Compound, Symmetry, Theory, Result
CrMoF6, R-3, r2SCAN+U, "conventional cell volume (hexagonal axes, 24 atoms) 308.6 Å³; volume per atom 12.86 Å³"
orthorhombic ZrV3Si4, Pmm2, PBE, conventional cell volume 115.0 Å³; number of atoms in the cell 8; volume per atom 14.38 Å³
triclinic CsTaOBrCl3, P1, PET-OMAD-S (machine-learned potential), conventional cell volume 199.6 Å³; number of formula units Z 1
tetragonal Ba3NiO4, I4/mmm, r2SCAN, conventional cell volume (Z = 2) 276.5 Å³
orthorhombic VNbO4, Cmmm, MACE-MPA-0 (machine-learned potential), conventional cell volume (12 atoms) 139.6 Å³; volume per atom 11.64 Å³
orthorhombic ordered TlSe0.25S0.75, Fmm2, PET-OMat-S (machine-learned potential), conventional cell volume (32 atoms) 911.0 Å³; volume per atom 28.47 Å³
ScIn3Se6, R3m, r2SCAN+rVV10, "conventional cell volume (hexagonal axes, Z = 6) 1595 Å³"
monoclinic BaY3Si2, C2/m, r2SCAN, conventional cell volume (Z = 12) 2323 Å³
tetragonal Mg2SnS4, I-42m, r2SCAN, conventional cell volume (14 atoms) 354.7 Å³
hexagonal ordered Hf0.5Ti0.5N, P-6m2, PBE, conventional cell volume 42.76 Å³; number of atoms in the cell 4; volume per atom 10.69 Å³
triclinic Li3V5O10, P-1, r2SCAN+U, conventional cell volume 181.3 Å³; number of atoms in the cell 18
tetragonal silver metaphosphate, I4122, PBE, conventional cell volume (40 atoms) 1278 Å³
monoclinic NaOsSiO5, C2/c, r2SCAN, conventional cell volume (Z = 4) 369.0 Å³; volume per atom 11.53 Å³
orthorhombic CsPbIClBr, Pmmm, MACE-MPA-0 (machine-learned potential), conventional cell volume 223.0 Å³; number of atoms in the cell 5
InAl2Sb3, Imm2, PBEsol, conventional cell volume 371.4 Å³; number of formula units Z 2
cubic Ni2Sn, Fd-3m, PBEsol, conventional cell volume (24 atoms) 327.1 Å³
triclinic Rb(HNO3)2(NO3), P1, r2SCAN+rVV10, conventional cell volume (Z = 2) 381.0 Å³; volume per atom 12.70 Å³
C15 ZrMo2, Fd-3m, r2SCAN, conventional cell volume 437.5 Å³; number of formula units Z 8
hexagonal Hf3Zr3GaSb2, P-62m, r2SCAN, conventional cell volume (9 atoms) 193.7 Å³
orthorhombic LaNi2PC, Cmcm, PET-MAD-S 1.6 (machine-learned potential), conventional cell volume 282.2 Å³; number of atoms in the cell 20
CuAu-ordered Ga0.5Al0.5As, -, r2SCAN, conventional cell volume (4 atoms) 91.28 Å³
tetragonal Na2AlGaS4, I-42m, vdW-DF-C09, conventional cell volume 309.9 Å³; number of atoms in the cell 16
orthorhombic lithium thiogallate, Fdd2, PET-OMat-S (machine-learned potential), conventional cell volume (32 atoms) 654.8 Å³; volume per atom 20.46 Å³
monoclinic K2HgSnS4, C2, r2SCAN, conventional cell volume (Z = 2) 447.9 Å³
cubic Mn3Fe, Pm-3m, LDA, conventional cell volume 39.84 Å³; number of formula units Z 1
hexagonal TaSbS2, P-6m2, PET-OMat-S (machine-learned potential), conventional cell volume (Z = 1) 84.57 Å³
hexagonal SrHOCl, P63mc, PBEsol, conventional cell volume 144.0 Å³; number of atoms in the cell 8; volume per atom 18.01 Å³
Ca2CdPBi, Cmc21, MACE-MPA-0+D3(BJ) (machine-learned potential), conventional cell volume 521.3 Å³; number of formula units Z 4
tetragonal CaNiGe, P4/nmm, PET-OMat-S (machine-learned potential), conventional cell volume (Z = 2) 117.0 Å³; volume per atom 19.49 Å³
rhombohedral CaSn2Br6, R-3m, r2SCAN+rVV10, "conventional cell volume (hexagonal axes, 27 atoms) 897.8 Å³"
tetragonal V2In, I4/mmm, r2SCAN, conventional cell volume 95.25 Å³; number of formula units Z 2
Sc2ZrNiCu2In3, Amm2, r2SCAN, conventional cell volume 326.5 Å³; number of formula units Z 2